Calculated properties

Task: estimate the r²SCAN+rVV10 result for Cd3 O1 Zr3 in Fd-3m.
Answer: net moment 0.00 μB per formula unit

Task: estimate the DFT-r2SCAN result for Ag1 F6 Ga1 Tl2 in R-3.
Answer: total magnetic moment per formula unit 0.00 μB

Q: What does DFT-r2SCAN give for Co1 Eu1 Mn1 P2 in I-4m2 (remark: doubtful: it relaxed to a cell whose proportions differ from the given one's by over 8%; another spin order may be lower)?
A: The total magnetic moment is 8.91 μB per formula unit.

Task: estimate the PBE+U result for B2 Hg4 Mn1 O6 in Pnnm (remark: another spin order may be lower).
Answer: total magnetic moment per formula unit 4.98 μB

Task: estimate the DFT-PBEsol result for Au3 K2 Sb2 Tl1 in R3m.
Answer: total spin moment 0.00 μB per formula unit

Task: estimate the PBE+U result for Rb2CaMnF6 in P4/mmm.
Answer: total magnetic moment 0.00 μB/formula unit

Task: estimate the DFT-r2SCAN result for B1 K1 O6 Si2 in R3.
Answer: magnetic moment 0.00 μB/formula unit

Q: What does DFT-r2SCAN give for Sc2Mg2Pt3 in I4/mmm?
A: The net magnetic moment is 0.00 μB/formula unit.